Pb2O3 (space group #148); r²SCAN; unit cell volume (hexagonal axes): 534.9 Å³; number of formula units Z: 6
Zn2InPN4 (space group #82); PBEsol; conventional cell volume: 183.2 Å³; number of formula units Z: 2; volume per atom: 11.45 Å³
Y7Ni8TiOF39 (space group #3); r2SCAN+U; cell volume V: 782.9 Å³; number of atoms in the cell: 56
HgIF (space group #129); r2SCAN+rVV10; volume of the unit cell (Z = 2): 173.9 Å³